DFT results

formula & space group & case & theory & remark & result & experimental value \\
\hline
Zr$_{3}$ScN$_{5}$ & Cm & - & r²SCAN & - & density ρ 5.46 g cm⁻³; E$_{compound}$ − E$_{competing}$ phases 18 meV atom⁻¹; atomization energy per atom 6.88 eV atom⁻¹ & - \\
Zr$_{2}$ULa$_{3}$N$_{6}$ & C2/m & - & r²SCAN & - & modulus of the U atomic spin moment with SO coupling 0.58 μ_B & - \\
(001) CuFe$_{2}$Ge$_{2}$ surface & Pmma & terminated by Ge over Fe & r²SCAN & - & workfunction 4.89 eV & - \\
ErOH & F-43m & - & MACE-MPA-0 (machine-learned potential) & without LO-TO splitting & ω$_{max}$(Γ) 998 cm^-1 & - \\
C$_{3}$H$_{10}$CaCl$_{2}$N$_{2}$O$_{4}$ & P$\bar{1}$ & conduction-band electrons & r²SCAN with spin–orbit coupling & The electrons are so heavy that they may hop rather than move in bands, which the calculation assumes & Seebeck coefficient (1e+18 cm⁻³ doping, 900 K) -796 μV K⁻¹; Seebeck coefficient (1e+19 cm⁻³ doping, 900 K) -598 μV K⁻¹; Seebeck coefficient (1e+20 cm⁻³ doping, 900 K) -400 μV K⁻¹; Seebeck coefficient (1e+21 cm⁻³ doping, 900 K) -202 μV K⁻¹ & - \\
CrV$_{3}$Ta$_{2}$ & R$\bar{3}$m & - & r²SCAN & - & worst-axis resistivity scaling figure of merit ρ$_{0}$ × λ 22.0 ×10⁻¹⁶ Ω m² & - \\
Ho4RhIn & F-43m & - & r²SCAN & metallic, and in good metals electrons carry most of the heat & B/G 1.96; speed of sound (longitudinal) 3.49 km s⁻¹; shear sound velocity 1.92 km s⁻¹; mean acoustic wave velocity 2.14 km s⁻¹; T$_{Debye}$ 216 K; minimum lattice thermal conductivity κ$_{min}$ 0.47 W/(m K) & - \\
fluorite calcium fluoride & - & at 300 K & r²SCAN & - & lattice thermal conductivity κ$_{L}$ 11 W/(m K); lattice thermal conductivity without isotope scattering 11 W/(m K); phonon thermal conductivity κ$_{ph}$ in grains of size 100 nm 8.7 W/(m K); lattice thermal diffusivity 4.1 mm²/s; ρc_v 2.70 MJ/(m³ K); specific-heat-weighted anharmonic phonon linewidth in percent of frequency 2.6 & thermal conductivity = 9.71 W/(m K) (298 K) \\
WIrSe$_{5}$ & P1 & - & r²SCAN+rVV10 & the magnetic order is undecided & largest atomic magnetic moment 0.11 μ_B; magnetization 0.01 T; absolute spin polarisation at the Fermi level 69 % & - \\
(010) V$_{5}$Ge surface & Cmmm & 18.4 Å film & r²SCAN & - & workfunction 4.97 eV & - \\
orthorhombic barium fluoride & - & Li in an interstitial position & DD-RSH-CAM & further charges may be stable & donor level (0/1+) above E$_{v}$ 11.03 eV; donor level (0/1+) below E$_{c}$ 1.51 eV & - \\
Ga$_{2}$Ag$_{5}$Mg & I4/mmm & - & r²SCAN & - & electric field gradient (EFG) V$_{zz}$ at magnesium nuclei -0.26 ×10²¹ V/m²; η of the EFG at Mg 0.00; Mg quadrupolar coupling constant C$_{Q}$ (absolute value) 1.27 MHz; highest zero-field quadrupole resonance frequency of the Mg nuclei 0.380 MHz; electric field gradient (EFG) V$_{zz}$ at gallium nuclei -2.76 ×10²¹ V/m²; η of the EFG at Ga 0.44 & - \\
(001) In$_{5}$Y$_{4}$La surface & P4/mmm & terminated by a half layer of La over In & r²SCAN & - & surface formation energy 1.14 J/m2 & - \\
MnTl$_{2}$LiF$_{6}$ & I4/mmm & - & r²SCAN+U & - & magnetic moment 0.40 μ_B/atom & - \\
Cu2ZnSiTeS3 & Pmn21 & - & r²SCAN & - & magnetic moment 0.00 μ_B/atom & - \\
YSrBaSbO$_{6}$ & F$\bar{4}$3m & - & r²SCAN & - & E above hull 27 meV atom⁻¹; atomization energy per atom 5.68 eV atom⁻¹; density ρ 6.02 g cm⁻³; formation enthalpy with spin-orbit coupling -2.917 eV atom⁻¹ & - \\
Sn$_{4}$CuNi$_{3}$La$_{2}$ & P$\bar{4}$m2 & - & r²SCAN & - & E$_{f}$ -0.57 eV atom⁻¹ & - \\
C$_{30}$H$_{24}$Cl$_{2}$N$_{8}$O$_{2}$ & P$\bar{1}$ & - & HSE & - & calculated E$_{g}$ 3.62 eV & - \\
Al$_{2}$Au$_{2}$Zr & P4/nmm & - & r²SCAN & - & small-sphere absorption in water over the 400–700 nm range 13 μm²/μm³; small-sphere absorption in water over the 700–1350 nm range 7.0 μm²/μm³ & - \\
Sr$_{5}$OSe$_{4}$ & I4 & - & r²SCAN+rVV10 & - & electron effective mass m* 0.52 m_0 & - \\
monoclinic hafnia & P2$_{1}$/c & Ag at the Hf position & HSE & - & donor level (0/1+) above E$_{v}$ 0.55 eV; donor level (0/1+) below E$_{c}$ 5.17 eV; acceptor level (1-/0) above E$_{v}$ 0.81 eV; acceptor level (1-/0) below E$_{c}$ 4.91 eV; double acceptor level (2-/1-) above E$_{v}$ 1.99 eV; double acceptor level (2-/1-) below E$_{c}$ 3.72 eV & - \\
bismuth oxytelluride & I4/mmm & - & SevenNet-0 (machine-learned potential) & - & lowest ω$_{opt}$(Γ) (< 0 if imaginary) 55.37 cm^-1 & - \\
Mg3ZnO4 & P-43m & - & r²SCAN & - & average on-site force constant of Mg 222 N/m; average on-site force constant of Zn 173 N/m; average on-site force constant of O 211 N/m & - \\
C$_{20}$H$_{22}$N$_{2}$NiO$_{10}$S$_{2}$ & P$\bar{1}$ & - & r²SCAN+rVV10 & - & Ni quadrupolar coupling constant C$_{Q}$ (absolute value) 27.3 MHz; highest zero-field quadrupole resonance frequency of the Ni nuclei 14.3 MHz; electric field gradient (EFG) V$_{zz}$ at sulfur nuclei -1.44 ×10²¹ V/m²; η of the EFG at S 0.74; S quadrupolar coupling constant C$_{Q}$ (absolute value) 2.41 MHz; highest zero-field quadrupole resonance frequency of the S nuclei 1.31 MHz & - \\